Calculations on ScZrN (P-6m2) with r2SCAN yield a softest optical mode frequency at q = 0 (negative if unstable) of 45.90 cm-1.
Calculations on monoclinic SiSe2F5 (C2/m, No. 12) with r2SCAN+rVV10 yield an average Bader charge of Si of 3.42 e, an average Bader charge of Se of 0.44 e and an average Bader charge of F of -0.86 e.
Calculations on orthorhombic praseodymium copper oxide (Pr2Cu2O5) (Pbam, No. 55) with r2SCAN yield an average electron effective mass of 1.50 m₀.
With HSE06, we obtain for a disordered solid solution of Y0.75In0.25TaO4 (P2/c, No. 13) a calculated band gap Eg of 5.6 eV.
With r2SCAN, we obtain for Co3Ni (Pmm2) a bulk modulus B0 of 227 GPa.
With r2SCAN, we obtain for trigonal ZnTi3CN (P-3m1, No. 164) a formation energy of -1.1 eV/atom.
Calculations on orthorhombic EuSbBS4 (Pnma, No. 62) with r2SCAN yield a magnitude of the Eu spin magnetic moment with spin-orbit coupling of 6.82 μB and a total spin magnetic moment with spin-orbit coupling of 6.98 μB per formula unit.
With HSE06 + SOC, we obtain for valence-band holes in cubic tantalum manganese iron germanide (TaMnFeGe) (F-43m, No. 216) a peak relaxation-time-normalized power factor at 300 K of 11 ×10¹⁰ W/(m K² s), a peak relaxation-time-normalized power factor at 600 K of 33 ×10¹⁰ W/(m K² s) and a peak relaxation-time-normalized power factor at 900 K of 59 ×10¹⁰ W/(m K² s).
With r2SCAN's bands fitted to HSE06's (with spin-orbit coupling), we obtain for monoclinic As2Se3 (C2/m, No. 12) an input bandgap (HSE06+SOC) of 1.03 eV.
Calculations on triclinic nickel niobium oxide (NiNb2O6) (P-1, No. 2) with r2SCAN+U shifted to the HSE06 gap yield a refractive index (589 nm, 46° from c) of 2.15, a refractive index at 589 nm in a direction 34° from the b axis of 2.16 and a refractive index n at 589 nm for polarisation normal to (100) of 2.26.
With r2SCAN, we obtain for LiCuPdO4 (Imma) a magnetic moment of 0.0 μ_B/atom.
Calculations on a (110)-oriented surface of monoclinic magnesium nickel tantalum oxide (Mg2NiTa2O8) (C2/c, No. 15) (outermost layer O, subsurface O) with r2SCAN+U yield an on-site magnetic moment μ of the outermost Ni atoms of 1.64 μB.
Calculations on tetragonal TaRb2SCl5 (I4mm, No. 107) with r2SCAN+rVV10 yield a me* (∥ ab) of 1.2 m₀.
Calculations on orthorhombic yttrium manganese aluminum sulfide (YMnAlS4) (Imma, No. 74) with r2SCAN yield a magnetic moment of 0.0 μ_B/atom.
With r2SCAN, we obtain for cubic intermetallic V6FePd (Pm-3, No. 200) a single-crystal elastic constant C11 of 390 GPa, a single-crystal elastic constant C12 of 104 GPa and a single-crystal elastic constant C44 of 80.7 GPa.
Calculations on holes in YNbN2 (P63/mmc) with r2SCAN + SOC (remark: The undoped crystal's own electrons and holes change the coefficient by 10 μV/K or more up to 10¹⁸ per cm³ at 300 K, up to 10¹⁹ at 600 K and up to 10²⁰ at 900 K, and the second set's often at heavier doping and lower temperature too. Those values hang on the gap, and on giving electrons and holes the same relaxation time. r2SCAN usually makes a gap too narrow. HSE06 gives these bands a gap of 0.35 eV) yield a Seebeck coefficient (1e+18 cm⁻³ doping, 300 K) of 112 uV/K, a Seebeck coefficient (1e+19 cm⁻³ doping, 300 K) of 114 uV/K and a Seebeck coefficient (1e+20 cm⁻³ doping, 300 K) of 37 uV/K.
With PBEsol, we obtain for InTi2N MAX phase a formation energy of -1.2 eV/atom.
Calculations on orthorhombic intermetallic Y2Au2Zn (Cmmm, No. 65) with PBEsol yield a Debye temperature from elastic wave velocities of 159.1 K.
With r2SCAN+rVV10 shifted to the HSE06 gap, we obtain for tetragonal rubidium potassium gold phosphide (RbKAu4P2) (I-4m2, No. 119) a calculated blueshift of the absorption onset from the bandgap of 0.01 eV, a direct optical absorption onset E_onset at 10 μm⁻¹ of 1.38 eV, an optical absorption coefficient for vertical transitions at a wavelength of 589 nm of 51 per μm and an ideal solar cell efficiency η (thickness L = 0.5 μm, direct absorption) of 30.5 %.
Calculations on Cd13Br24 (P-3) with r2SCAN+rVV10 yield a magnetic moment of 0.0 μ_B/atom.
Calculations on monoclinic SmKGeSe4 (P21, No. 4) with r2SCAN+rVV10 and r2SCAN yield a max. longitudinal piezo coefficient e of 0.29 C/m2, a longitudinal piezoelectric d constant maximised over direction of 4.9 pC/N, a maximum shear piezoelectric coefficient d of 8.1 pC/N, an absolute value of the hydrostatic piezoelectric charge coefficient of 2.3 pC/N, a largest longitudinal piezoelectric voltage constant of 48.2 mV m/N and a highest electromechanical coupling constant K² (thickness mode) of 1.3 %.
With PBEsol, we obtain for the (001) surface of LaNiAu2 (Cmcm) (11.2 Å film) a surface energy per unit area of 1.3 J/m².
With r2SCAN, we obtain for monoclinic intermetallic La4RhPt (P21/m, No. 11) a mean atomic volume of 30 Å³ per atom.
With r2SCAN, we obtain for NaPa2WO8 (Cmmm) a hole effective mass along [100] of 4.4 m₀, an effective hole mass along the crystallographic c axis of 19 m₀ and a m*h,b of 27 m₀.
Calculations on the 193Ir Mössbauer parameters of orthorhombic intermetallic Co5Ir (Pmmn, No. 59) with r2SCAN yield an isomer shift at Ir nuclei with respect to a metallic Ir absorber of 0.84 mm/s.
Calculations on CuGaRhO4 (P4122) (at 600 K) with r2SCAN yield a 100 × F_cubic/F_harmonic at classical thermal displacements of 22, a four-phonon percentage of the total scattering rate of heat-carrying phonons of 13 and a percentage of lattice thermal conductivity from wave-like tunnelling of 27.
Calculations on tetragonal intermetallic ErCu4Al8(100) surface (I4/mmm, No. 139) (outermost layer Al, subsurface Al and 4 Cu) with r2SCAN yield a work function φ of 4.4 eV.
Calculations on orthorhombic rubidium manganese chloride (RbMn2Cl5) (Cmcm, No. 63) (absolute temperature 300 K) with r2SCAN+U+rVV10 yield a phonon thermal conductivity of 1.0 W m⁻¹ K⁻¹, a κL (isotopically pure) of 1.0 W m⁻¹ K⁻¹, a κL at 100 nm grain size of 0.86 W m⁻¹ K⁻¹, a lattice heat diffusivity of 0.63 mm²/s, a CV of 1.60 MJ/(m³ K) and a Cv-weighted anharmonic phonon linewidth as % of frequency of 7.3.
With r2SCAN+rVV10, we obtain for triclinic C18H20Br2N4O6 (P-1, No. 2) an energy separation between the two highest valence bands of 0.00 eV.
With r2SCAN, we obtain for monoclinic intermetallic In8Sn2Bi (C2/m, No. 12) a PDOS(EF) of indium 5s orbitals per eV per atom of In of 0.12, a PDOS(EF) of indium 5p orbitals per eV per atom of In of 0.31, a PDOS(EF) of tin 5s orbitals per eV per atom of Sn of 0.082, a PDOS(EF) of tin 5p orbitals per eV per atom of Sn of 0.41, a PDOS(EF) of bismuth 6s orbitals per eV per atom of Bi of 0.042 and a PDOS(EF) of bismuth 6p orbitals per eV per atom of Bi of 0.52.
With r2SCAN, we obtain for BaPd2F6 (I4/mmm) a mean atomic volume of 16 Å³ per atom.
Calculations on monoclinic magnesium nickel plutonium oxide (MgNiPuO6) (C2/c, No. 15) with r2SCAN+U shifted to the HSE06 gap yield a long-wavelength refractive index of 2.44, an ion-clamped dielectric constant of 5.97, a n at 589 nm of 2.66, a double refraction at long wavelengths of 0.398, a Δn at 589 nm of 0.506 and a direct optical absorption onset E_onset at 1 μm⁻¹ of 2.49 eV.